orthorhombic Cr2ThB6 (space group Immm), mobile holes (h⁺)
functional: r2SCAN + spin-orbit coupling
remark: The undoped crystal's own electrons and holes change the coefficient by 10 μV/K or more up to 10²¹ per cm³ at 300 K, up to 10²¹ at 600 K and up to 10²¹ at 900 K, and the second set's often at heavier doping and lower temperature too. Those values hang on the overlap, and on giving electrons and holes the same relaxation time. r2SCAN can close a real gap
(S²σ/τ)_max at room temperature: 4.0 ×10¹⁰ W/(m K² s)
(S²σ/τ)_max at T = 600 K: 6.7 ×10¹⁰ W/(m K² s)
(S²σ/τ)_max at T = 900 K: 7.0 ×10¹⁰ W/(m K² s)

tetragonal ZnBaPF (space group P4/nmm), mobile holes (h⁺)
functional: HSE06 + spin-orbit coupling
(S²σ/τ)_max at room temperature: 18 ×10¹⁰ W/(m K² s)
(S²σ/τ)_max at T = 600 K: 38 ×10¹⁰ W/(m K² s)
(S²σ/τ)_max at T = 900 K: 52 ×10¹⁰ W/(m K² s)

rhombohedral lutetium carbodiimide (Lu2(CN2)3) (space group R-3c), n-type carriers
functional: r2SCAN + spin-orbit coupling
(S²σ/τ)_max at room temperature: 19 ×10¹⁰ W/(m K² s)
(S²σ/τ)_max at T = 600 K: 24 ×10¹⁰ W/(m K² s)
(S²σ/τ)_max at T = 900 K: 28 ×10¹⁰ W/(m K² s)

orthorhombic ZnBaOSe (space group Cmcm), mobile holes (h⁺)
functional: r2SCAN + spin-orbit coupling
(S²σ/τ)_max at room temperature: 4.4 ×10¹⁰ W/(m K² s)
(S²σ/τ)_max at T = 600 K: 12 ×10¹⁰ W/(m K² s)
(S²σ/τ)_max at T = 900 K: 21 ×10¹⁰ W/(m K² s)

stillwellite-type LBGO (space group P31), mobile holes (h⁺)
functional: r2SCAN + spin-orbit coupling
(S²σ/τ)_max at room temperature: 16 ×10¹⁰ W/(m K² s)
(S²σ/τ)_max at T = 600 K: 21 ×10¹⁰ W/(m K² s)
(S²σ/τ)_max at T = 900 K: 22 ×10¹⁰ W/(m K² s)

Bi4Ti3O12 (space group Aea2), electrons
functional: r2SCAN + spin-orbit coupling
(S²σ/τ)_max at room temperature: 3.4 ×10¹⁰ W/(m K² s)
(S²σ/τ)_max at T = 600 K: 10 ×10¹⁰ W/(m K² s)
(S²σ/τ)_max at T = 900 K: 16 ×10¹⁰ W/(m K² s)

hexagonal dipotassium diselenide (K2Se2) (space group P-62m), n-type carriers
functional: HSE06 + spin-orbit coupling
maximum S²σ/τ at room temperature for abs(S) ≥ 100 μV/K: 15 ×10¹⁰ W/(m K² s)

orthorhombic Bi2Se2S (space group Immm), n-type carriers
functional: HSE06 + spin-orbit coupling
maximum S²σ/τ at room temperature for abs(S) ≥ 100 μV/K: 3.6 ×10¹⁰ W/(m K² s)
maximum S²σ/τ at 600 K for abs(S) ≥ 100 μV/K: 39 ×10¹⁰ W/(m K² s)

RuPS (space group P21/c), holes
functional: HSE06 + spin-orbit coupling
maximum S²σ/τ at room temperature for abs(S) ≥ 100 μV/K: 8.8 ×10¹⁰ W/(m K² s)

tetragonal SnBa3O5 (space group I4/mcm), mobile holes (h⁺)
functional: HSE06 + spin-orbit coupling
(S²σ/τ)_max at room temperature: 44 ×10¹⁰ W/(m K² s)
(S²σ/τ)_max at T = 600 K: 77 ×10¹⁰ W/(m K² s)
(S²σ/τ)_max at T = 900 K: 91 ×10¹⁰ W/(m K² s)

rhombohedral ErTlS2 (space group R-3m), mobile holes (h⁺)
functional: r2SCAN + spin-orbit coupling
(S²σ/τ)_max at room temperature: 3.0 ×10¹⁰ W/(m K² s)
(S²σ/τ)_max at T = 600 K: 8.2 ×10¹⁰ W/(m K² s)
(S²σ/τ)_max at T = 900 K: 15 ×10¹⁰ W/(m K² s)

MgHgSn2As4 (space group I-4), electrons
functional: HSE06 + spin-orbit coupling
(S²σ/τ)_max at room temperature: 0.71 ×10¹⁰ W/(m K² s)
(S²σ/τ)_max at T = 600 K: 2.0 ×10¹⁰ W/(m K² s)
(S²σ/τ)_max at T = 900 K: 3.8 ×10¹⁰ W/(m K² s)

CuZn2AlTe4 (space group I-42m), holes
functional: HSE06 + spin-orbit coupling
(S²σ/τ)_max at room temperature: 5.7 ×10¹⁰ W/(m K² s)
(S²σ/τ)_max at T = 600 K: 17 ×10¹⁰ W/(m K² s)
(S²σ/τ)_max at T = 900 K: 34 ×10¹⁰ W/(m K² s)

rock salt yttrium monoantimonide (space group Fm-3m), mobile holes (h⁺)
functional: r2SCAN + spin-orbit coupling
remark: The undoped crystal's own electrons and holes change the coefficient by 10 μV/K or more up to 10²¹ per cm³ at 300 K, up to 10²¹ at 600 K and up to 10²¹ at 900 K, and the second set's often at heavier doping and lower temperature too. Those values, of which some even have their sign reversed, hang on the overlap, and on giving electrons and holes the same relaxation time. r2SCAN can close a real gap. HSE06 gives these bands no gap
(S²σ/τ)_max at room temperature: 0.18 ×10¹⁰ W/(m K² s)
(S²σ/τ)_max at T = 600 K: 0.89 ×10¹⁰ W/(m K² s)
(S²σ/τ)_max at T = 900 K: 1.9 ×10¹⁰ W/(m K² s)

La2OTe2 (space group Ibam), electrons
functional: r2SCAN + spin-orbit coupling
remark: The undoped crystal's own electrons and holes change the coefficient by 10 μV/K or more up to 10¹⁸ per cm³ at 600 K and up to 10¹⁹ at 900 K, and the second set's often at heavier doping and lower temperature too. Those values hang on the gap, and on giving electrons and holes the same relaxation time. r2SCAN usually makes a gap too narrow. HSE06 gives these bands a gap of 0.59 eV
(S²σ/τ)_max at room temperature: 2.8 ×10¹⁰ W/(m K² s)
(S²σ/τ)_max at T = 600 K: 7.7 ×10¹⁰ W/(m K² s)
(S²σ/τ)_max at T = 900 K: 14 ×10¹⁰ W/(m K² s)

β-AlGaO3, mobile holes (h⁺)
functional: r2SCAN + spin-orbit coupling
(S²σ/τ)_max at room temperature: 18 ×10¹⁰ W/(m K² s)
(S²σ/τ)_max at T = 600 K: 34 ×10¹⁰ W/(m K² s)
(S²σ/τ)_max at T = 900 K: 39 ×10¹⁰ W/(m K² s)

monoclinic Ga2Ba2SiO7 (space group P21), n-type carriers
functional: r2SCAN + spin-orbit coupling
(S²σ/τ)_max at room temperature: 2.7 ×10¹⁰ W/(m K² s)
(S²σ/τ)_max at T = 600 K: 7.4 ×10¹⁰ W/(m K² s)
(S²σ/τ)_max at T = 900 K: 13 ×10¹⁰ W/(m K² s)

orthorhombic MoVAlO7 (space group Pnma), n-type carriers
functional: r2SCAN + spin-orbit coupling
(S²σ/τ)_max at room temperature: 9.3 ×10¹⁰ W/(m K² s)
(S²σ/τ)_max at T = 600 K: 11 ×10¹⁰ W/(m K² s)
(S²σ/τ)_max at T = 900 K: 10 ×10¹⁰ W/(m K² s)

monoclinic potassium chlorostannate (K2SnCl6) (space group P21/c), n-type carriers
functional: r2SCAN + spin-orbit coupling
(S²σ/τ)_max at room temperature: 3.2 ×10¹⁰ W/(m K² s)
(S²σ/τ)_max at T = 600 K: 8.8 ×10¹⁰ W/(m K² s)
(S²σ/τ)_max at T = 900 K: 14 ×10¹⁰ W/(m K² s)

orthorhombic digold trioxide (Au2O3) (space group Fdd2), mobile holes (h⁺)
functional: HSE06 + spin-orbit coupling
(S²σ/τ)_max at room temperature: 14 ×10¹⁰ W/(m K² s)
(S²σ/τ)_max at T = 600 K: 24 ×10¹⁰ W/(m K² s)
(S²σ/τ)_max at T = 900 K: 26 ×10¹⁰ W/(m K² s)

orthorhombic Bi2SeS2 (space group Immm), n-type carriers
functional: HSE06 + spin-orbit coupling
maximum S²σ/τ at room temperature for abs(S) ≥ 100 μV/K: 7.4 ×10¹⁰ W/(m K² s)

scheelite-type lead molybdenum oxide, mobile holes (h⁺)
functional: r2SCAN + spin-orbit coupling
(S²σ/τ)_max at room temperature: 25 ×10¹⁰ W/(m K² s)
(S²σ/τ)_max at T = 600 K: 46 ×10¹⁰ W/(m K² s)
(S²σ/τ)_max at T = 900 K: 58 ×10¹⁰ W/(m K² s)

tetragonal ordered ZnGe0.5Si0.5N2 (space group I-42m), n-type carriers
functional: HSE06 + spin-orbit coupling
(S²σ/τ)_max at room temperature: 2.2 ×10¹⁰ W/(m K² s)
(S²σ/τ)_max at T = 600 K: 6.1 ×10¹⁰ W/(m K² s)
(S²σ/τ)_max at T = 900 K: 11 ×10¹⁰ W/(m K² s)

triclinic Zr2ON2 (space group P1), n-type carriers
functional: r2SCAN + spin-orbit coupling
(S²σ/τ)_max at room temperature: 3.4 ×10¹⁰ W/(m K² s)
(S²σ/τ)_max at T = 600 K: 9.3 ×10¹⁰ W/(m K² s)
(S²σ/τ)_max at T = 900 K: 16 ×10¹⁰ W/(m K² s)

ZrMo2O8 (space group C2/m), holes
functional: HSE06 + spin-orbit coupling
(S²σ/τ)_max at room temperature: 11 ×10¹⁰ W/(m K² s)
(S²σ/τ)_max at T = 600 K: 23 ×10¹⁰ W/(m K² s)
(S²σ/τ)_max at T = 900 K: 28 ×10¹⁰ W/(m K² s)

Tm2Si2O7 (space group C2/m), holes
functional: r2SCAN + spin-orbit coupling
(S²σ/τ)_max at room temperature: 12 ×10¹⁰ W/(m K² s)
(S²σ/τ)_max at T = 600 K: 23 ×10¹⁰ W/(m K² s)
(S²σ/τ)_max at T = 900 K: 25 ×10¹⁰ W/(m K² s)

monoclinic Zn6Ba3Si4TeO20 (space group C2/m), mobile holes (h⁺)
functional: HSE06 + spin-orbit coupling
(S²σ/τ)_max at room temperature: 5.8 ×10¹⁰ W/(m K² s)
(S²σ/τ)_max at T = 600 K: 7.8 ×10¹⁰ W/(m K² s)
(S²σ/τ)_max at T = 900 K: 8.6 ×10¹⁰ W/(m K² s)

cubic neodymium aluminum oxide, n-type carriers
functional: HSE06
(S²σ/τ)_max at room temperature: 5.4 ×10¹⁰ W/(m K² s)
(S²σ/τ)_max at T = 600 K: 15 ×10¹⁰ W/(m K² s)
(S²σ/τ)_max at T = 900 K: 27 ×10¹⁰ W/(m K² s)

orthorhombic palladium disulfide (space group Pbca), n-type carriers
functional: HSE06 + spin-orbit coupling
(S²σ/τ)_max at room temperature: 15 ×10¹⁰ W/(m K² s)
(S²σ/τ)_max at T = 600 K: 43 ×10¹⁰ W/(m K² s)
(S²σ/τ)_max at T = 900 K: 66 ×10¹⁰ W/(m K² s)

tetragonal Li8N2Te (space group I41md), mobile holes (h⁺)
functional: r2SCAN + spin-orbit coupling
(S²σ/τ)_max at room temperature: 8.7 ×10¹⁰ W/(m K² s)
(S²σ/τ)_max at T = 600 K: 19 ×10¹⁰ W/(m K² s)
(S²σ/τ)_max at T = 900 K: 22 ×10¹⁰ W/(m K² s)

TlSe-type In0.5Ga0.5Te (space group I4/mcm), n-type carriers
functional: HSE06 + spin-orbit coupling
maximum S²σ/τ at room temperature for abs(S) ≥ 100 μV/K: 4.5 ×10¹⁰ W/(m K² s)
maximum S²σ/τ at 600 K for abs(S) ≥ 100 μV/K: 25 ×10¹⁰ W/(m K² s)

cubic CsSnBr3 (space group Pm-3m), electrons
functional: r2SCAN + spin-orbit coupling
remark: The undoped crystal's own electrons and holes change the coefficient by 10 μV/K or more up to 10¹⁸ per cm³ at 600 K and up to 10¹⁹ at 900 K, and the second set's often at heavier doping and lower temperature too. Those values, of which some even have their sign reversed, hang on the gap, and on giving electrons and holes the same relaxation time. r2SCAN usually makes a gap too narrow. HSE06 gives these bands a gap of 0.34 eV
maximum S²σ/τ at room temperature for abs(S) ≥ 100 μV/K: 1.6 ×10¹⁰ W/(m K² s)
maximum S²σ/τ at 600 K for abs(S) ≥ 100 μV/K: 11 ×10¹⁰ W/(m K² s)